r2SCAN+rVV10 run on Ba₆TeS₄ [No. 63] finished: highest phonon frequency = 219 cm-1, mean phonon frequency = 118 cm-1, Debye temperature of the mean phonon frequency = 227 K, widest phonon gap = 48 cm-1, zero point energy = 22.0 meV/atom, isochoric specific heat at 298 K = 0.246 J/(g K)
r²SCAN run on TiNiZn5 [P4/mmm] finished: nearest neighbours (Ni–Zn) = 2.42 Å, nearest neighbours (Zn–Zn) = 2.59 Å, nearest neighbours (Ti–Zn) = 2.69 Å
r²SCAN run on Sc₂In₄O₉ [No. 165] (remark: without LO-TO splitting) finished: highest zone-center phonon = 643 cm-1
r²SCAN run on GaSn [No. 59] finished: absorption of a small sphere in water (400 to 700 nm) = 4.4 μm²/μm³, absorption of a small sphere in water (700 to 1350 nm) = 1.4 μm²/μm³
r2SCAN+DMFT at 600 K with a fixed double counting, paramagnetic run on CaFeC₂ [No. 38], double counting: fixed, bands: r2scan, kelvin: 600 finished: paramagnet's gap by DMFT = 0.0 eV, paramagnet's largest lasting local moment along one axis by DMFT = 0.90 μB, largest instantaneous local moment along one axis by DMFT = 1.93 μB
r2SCAN+rVV10 shifted to the HSE06 gap run on C₈H₁₂N₂S₂Zn₂ [No. 36] finished: refractive index at long wavelengths = 1.94, electronic permittivity = 3.76, refractive index at 589 nm = 1.99, birefringence at long wavelengths = 0.132, birefringence at 589 nm = 0.146, Abbe number = 26
r²SCAN run on Ta₂Ni₃S₈(110) surface [No. 55], non-spin-polarized finished: surface energy = 0.19 J/m2
r²SCAN run on Mg₂Al₅ [No. 15] finished: colour CIELAB (L*) = 96, colour CIELAB (a*) = 0.00, colour CIELAB (b*) = 0.00, colour CIELAB (C*) = 0.00